Simulation summary

We ran PET-MAD-S 1.6 (machine-learned potential) on Pd2Cl3F5 in Cm and found that its arithmetic mean of the Voigt and Reuss shear moduli is 19.55 GPa, its Hill Young's modulus E<sub>H</sub> is 51.04 GPa, its highest phonon frequency at q = 0 for the cell used in the calculation is 619.6 cm^-1, its ΔE<sub>mix</sub> vs. I41md PdF<sub>4</sub> and I41md PdCl<sub>4</sub> is 7.628 meV atom⁻¹, its ν<sub>H</sub> is 0.305 and its aggregate compressional wave velocity V<sub>P</sub> is 4.049 km/s.
We ran r²SCAN on Pt<sub>6</sub>SbSc in P4/mmm and found that its smallest platinum–platinum separation d<sub>min</sub> is 2.81 Å, its first-neighbor distance r(Sc–Pt) is 2.81 Å and its first-neighbor distance r(Pt–Sb) is 2.83 Å.